First-principles data

| Formula | Symmetry | Theory | Result | measured |
|---|---|---|---|---|
| B20 MnSi | P213 | PBEsol | ΔHf -0.53 eV per atom | formation enthalpy = -14.48 kcal/mol (298 K) |
| LaRhGa6 | P4/mmm | r2SCAN | bare intraband plasma frequency ħω_p 4.99 eV; lowest principal unscreened plasma frequency 4.15 eV; lowest plasmon energy 14.34 eV; plasmonic quality factor −ε1/ε2 at 633 nm 0.16; αs (opaque sample) 38 %; VLT (10 nm film) 24 % | - |
| PrPd2Ge | Pnma | r2SCAN | bare intraband plasma frequency ħω_p 2.31 eV; lowest principal unscreened plasma frequency 1.74 eV; lowest plasmon energy 13.35 eV; plasmonic quality factor −ε1/ε2 at 633 nm 0.01; αs (opaque sample) 46 %; VLT (10 nm film) 25 % | - |
| Zn3O2(CO3) | C2 | r2SCAN+rVV10 | calculated E_gap 1.49 eV | - |
| cubic ZrO2 | Fm-3m | revTPSS | a-axis length 5.097 Å | a = 5.09 Å (cubic fluorite, extrapolated to 0 K) |
| C14H14MnN10 | P2_1/c | r2SCAN+rVV10 | average Bader charge of Mn 1.56 e; average Bader charge of C 0.24 e; average Bader charge of N -0.60 e; average Bader charge of H 0.07 e | - |
| BaMn2(P2O7)2 | P-1 | r2SCAN+U | rigidity modulus 41.7 GPa; Young's modulus E 102 GPa; Poisson ratio (ν) 0.22; mass density 3.50 g/cm^3; bulk modulus −V(∂P/∂V) 55.1 GPa; universal elastic anisotropy index 0.75 | - |
| C7H13CoN12 | P-1 | HSE06 | calculated E_gap 3.60 eV | - |